NH4NbCl3 (space group P21/m, no. 11) / r2SCAN+rVV10 / conventional cell volume (Z = 2): 254.5 Å³ / volume per atom: 14.14 Å³
AgLiSe (space group P4/mmm) / PBEsol / conventional cell volume (3 atoms): 68.92 Å³
GeS (space group R3m, no. 160) / MACE-MPA-0 (machine-learned potential) / conventional cell volume (hexagonal axes, Z = 3): 126.0 Å³ / volume per atom: 21.01 Å³
Li4GeSiSe6 (space group Cm) / PBE / conventional cell volume: 577.0 Å³ / number of formula units Z: 2 / volume per atom: 24.04 Å³
Ni2BiSbAs2 (space group P21, no. 4) / r²SCAN / conventional cell volume (12 atoms): 224.5 Å³
Ga4Se4TeS (space group Pmm2, no. 25) / HSE06 / conventional cell volume: 571.3 Å³ / number of atoms in the cell: 20
WMoP2Sb2 (space group Cm) / PBEsol / conventional cell volume (12 atoms): 210.5 Å³ / volume per atom: 17.54 Å³
W3MoO8 (space group P-6m2, no. 187) / rVV10 / conventional cell volume: 140.6 Å³ / number of formula units Z: 1